DFT results

crystal; space group; system; functional; remark; result
Cu2CoF6; Cc; -; r2SCAN+U; -; "stiffness coefficient c11 107 GPa; stiffness coefficient c12 57.9 GPa; stiffness coefficient c13 55.8 GPa; stiffness coefficient c22 115 GPa; stiffness coefficient c23 50.7 GPa; stiffness coefficient c33 67.0 GPa"
γ-TiCu; -; ε_biax = +1.2% in the (100) plane; GGA-PBEsol; without LO-TO splitting; top zone-centre optical mode 305 cm^-1
SrBiS2F; P4/nmm; Sr vacancy, in the growth that favours it most; r2SCAN+rVV10 with HSE06 band edges; "further charges may be stable; By its imaginary polar vibration the perfect crystal would distort at 0 K, and these numbers are for the undistorted form"; formation energy with the Fermi level at midgap 3.13 eV
HfZr2S3Te3; P1; isolated sheet, 3-layer stack; rVV10; -; cleaving energy 0.4 J/m2
InGa6P7; R3m; ε_biax = -2% in the (0001) plane; MACE-MPA-0 (machine-learned potential); -; "energy relative to the unstrained structure 8.753 meV atom⁻¹; avg. in-plane stress (+ = tension) -3.293 GPa"
LiInRh4O8; F-43m; -; r²SCAN; -; mean atomic volume 12 Å^3/atom
TiRhSn; Cm; -; r²SCAN; -; "electron density-of-states effective mass 7.2 m0; effective conduction band density of states (300 K) 4.9e+20 cm^-3; energy separation between the two lowest conduction bands 0.17 eV; hole effective mass mp* 1.5 m0; hole DOS effective mass 1.4 m0; hole effective density of states (Nv) at room temperature 4.2e+19 cm^-3"
ZnGeAs2; P-4m2; Ga substituting for Ge, 1 of 8 replaced; HSE; doubtful; D(E) averaged from about 0.4 eV below to about 0.4 eV above EF 0.187 states/eV per atom